First-principles data

formula & symmetry & theory & EPC constant λ at a p-type doping level of 0.1 holes/atom (r2SCAN) & r2SCAN logarithmically averaged phonon energy ħω_log at a doping of 0.1 holes per atom [meV] & r2SCAN superconducting transition temperature from anisotropic theory with 0.1 holes per atom [K] & r2SCAN superconducting transition temperature at a doping of 0.1 holes per atom [K] \\
\hline
ZnAlAsSe & R3m, No. 160 & r²SCAN & 0.40 & 14.5 & 0.6 & 0.5 \\